Q: What does MACE-MPA-0 (machine-learned potential) give for GdTi2Mn3 intermetallic (P4/mmm) (remark: not the ground state)?
A: The elastic constant C44 is 31.13 GPa, the Poisson's ratio (Hill average) is 0.274, the longitudinal speed of sound in a polycrystal is 4.101 km/s, the transverse speed of sound in a polycrystal is 2.288 km/s and the elastic Debye temperature is 300.9 K.

Task: estimate the PET-OMat-S (machine-learned potential) result for MgAg2SiSe4 (I-4).
Answer: elastic constant C44 20.48 GPa, Poisson's ratio (Hill average) 0.351, longitudinal speed of sound in a polycrystal 3.831 km/s, transverse speed of sound in a polycrystal 1.836 km/s and elastic Debye temperature 208.1 K

Task: estimate the PET-MAD-S 1.6 (machine-learned potential) result for Zr3C2 (P-3m1).
Answer: elastic constant C44 46.78 GPa, Poisson's ratio (Hill average) 0.241, longitudinal speed of sound in a polycrystal 5.931 km/s, transverse speed of sound in a polycrystal 3.463 km/s and elastic Debye temperature 453.8 K

Task: estimate the MACE-MPA-0 (machine-learned potential) result for TaZn6Al intermetallic (P4/mmm).
Answer: elastic constant C44 26.15 GPa, Poisson's ratio (Hill average) 0.341, longitudinal speed of sound in a polycrystal 4.218 km/s, transverse speed of sound in a polycrystal 2.074 km/s and elastic Debye temperature 279.9 K